Calculated properties

* BeZn₃Te₄ (space group Pm): DFT-PBEsol volume of the unit cell (Z = 1) 210.9 Å³, volume per atom 26.36 Å³
* FeOCl-type TiNBr: rev-vdW-DF2 volume of the unit cell 110.6 Å³, number of atoms in the cell 6, volume per atom 18.43 Å³
* Pb₄ZnTeSe₄ (space group I4/m): DFT-r2SCAN volume of the unit cell (20 atoms) 571.3 Å³
* Hf₂TiP₂O (space group I4/mmm): SevenNet-0 (machine-learned potential) volume of the unit cell (12 atoms) 192.6 Å³
* MgIn3Sn2 (space group Cmmm): DFT-PBEsol volume of the unit cell 299.5 Å³, number of atoms in the cell 12
* In2S3 (space group C2/m): PET-OMat-S (machine-learned potential) volume of the unit cell 480.5 Å³, number of atoms in the cell 20
* Ba₂Zn₂Sn (space group C2/c): SevenNet-0 (machine-learned potential) volume of the unit cell (Z = 4) 634.2 Å³
* Li2MgCuF6 (space group P4/mmm): r2SCAN+D3(BJ) volume of the unit cell 116.5 Å³, number of atoms in the cell 10
* Ag₂CoSn (space group Pm): MACE-MPA-0 (machine-learned potential) volume of the unit cell 139.4 Å³, number of formula units Z 2
* ilmenite LiNbO₃: PET-OMAD-S (machine-learned potential) volume of the unit cell (hexagonal axes) 330.8 Å³, number of atoms in the cell 30
* TiNiB₄ (space group Cmmm): DFT-PBEsol volume of the unit cell (24 atoms) 193.7 Å³
* ZrAs₂O₆F₂ (space group P3̄m1): rVV10 volume of the unit cell (Z = 1) 165.2 Å³